amorphous molybdenum-boron-phosphorus (54 at.% Mo, 40 at.% B and 6 at.% P) by r2SCAN (remark: a learned potential made the glass; this method failed its lab check) → thermal conductivity at 600 K 10.4 W/mK
amorphous W79B21 by r2SCAN (remark: a learned potential made the glass; this method failed its lab check) → thermal conductivity at 600 K 10.2 W/mK
tantalum-silicon amorphous alloy (74 at.% Ta and 26 at.% Si) by r2SCAN (remark: a learned potential made the glass; this method failed its lab check) → thermal conductivity at 600 K 8.27 W/mK